DFT results

According to r2SCAN, monoclinic HfN5TaZn3 [P21] has a magnetic moment per formula unit of 0.00 μB.
According to r2SCAN+U+rVV10, monoclinic Cs3Fe2I8 [C2/m] has a magnetic moment of 0.00 μB per formula unit.